Formula, Symmetry, System, Functional, Remark, Formation energy from the elements [eV per atom], lab value
Cd3Ga3As3SeS2, Cm, -, SevenNet-0 (machine-learned potential), -, -0.47, -
FeSr6N5, P63/mcm, -, r2SCAN, -, -0.73, -
WMgSrRaO6, F-43m, -, r2SCAN, -, -2.94, -
PbSbF5, Cc, -, r²SCAN+rVV10, doubtful: it includes the strain energy of another functional's geometry, -2.59, -
Hg7S4Te3, R3m, -, PBEsol, -, -0.14, -
CoLi5SeO2, P4/mmm, -, r2SCAN, -, -1.55, -
InGeIBr4, C2/m, -, r²SCAN+rVV10, -, -0.66, -
ZnNbMg14, P-6m2, -, r2SCAN, -, 0.07, -
MnRb2I4, P21/m, -, r²SCAN+U+rVV10, -, -1.35, -
OsPbNa2O6, C2/m, -, r2SCAN, -, -1.32, -
Mg4GeSi, R-3m, -, r2SCAN, -, -0.28, -
ThMnSi2, Cmcm, -, r2SCAN, -, -0.63, -
Ta7Cu6LuO22, C2, -, r2SCAN, -, -2.46, -
CaCs2Te2, Ibam, -, OFR2, -, -1.36, -
Bi3Ni2In4Ag2Sb, C2, -, r²SCAN+rVV10, -, 0.09, -
C10H18MnN2O8, P21/c, -, r²SCAN+rVV10, -, -0.56, -
Na2SrAl4Si4O16, Iba2, -, r2SCAN, -, -3.12, -
CdMgSe2, C2/m, -, PBEsol, -, -0.85, -
Ir2LaGe2, P4/nmm, -, r2SCAN, -, -0.87, -
MnMgKF6, Cccm, -, r²SCAN+U, -, -3.20, -
AlSb, P63/mmc, -, PBEsol, -, 0.01, "AlSb (zincblende, F-43m): formation enthalpy -50.2 kJ/mol, or -0.26 eV/atom (300 K)"
UPdBa2S5, Cmc21, -, r²SCAN+rVV10, -, -1.76, -
Sb2Te3, Pnma, spin-unpolarized, r²SCAN+rVV10, -, -0.11, "Sb2Te3 (R-3m): formation enthalpy -56.49 kJ/mol (273 K, metal solution calorimetry)"
SnIn4, C2/m, -, r2SCAN, -, 0.05, -
TiHfC, C2/m, -, PBEsol, -, -0.66, -
CdBa2SeO6, Fm-3m, -, r2SCAN, -, -1.91, -
Rh2LaSi2N, I4/mmm, -, LDA, -, -1.28, -
Ba6GaBr5, C2/m, -, r²SCAN+rVV10, -, -1.69, -
K2Ba2SbBi, P4mm, -, PBEsol, -, -0.65, -
NbPbO3, Pm-3m, -, RPA@r²SCAN, doubtful: it includes the strain energy of another functional's geometry, -2.12, -
cubic Lu2O3, -, -, vdW-DF2, -, -3.88, formation enthalpy -1878.2 kJ/mol (298.15 K)
C19H9F6O3P, R-3c, -, r²SCAN+rVV10, -, -0.64, -